Simulation summary

CdBiAs [I2_12_12_1], (010) slab by r²SCAN+rVV10 → work function 4.2 eV